DFT results

| compound | space group | system | functional | magnetocrystalline anisotropy energy per unit volume (positive values favor an easy axis) [MJ/m³] | orbital moment of the most magnetic element [μB] | polycrystalline Poisson's ratio ν (Hill average) | longitudinal acoustic velocity (polycrystalline average) [km s⁻¹] | polycrystalline shear wave velocity [km s⁻¹] | Debye temperature from elastic constants [K] |
|---|---|---|---|---|---|---|---|---|---|
| MnPtNi6 | P4/mmm | 1 + 1 superlattice | LDA | -1.599 | 0.012 | 0.305 | 5.665 | 2.998 | 451.4 |